Formula, Space group, Theory, Magnetic moment per formula unit [μB]
Sr7Cr2H2O9, Immm, r2SCAN+U+rVV10, 0.00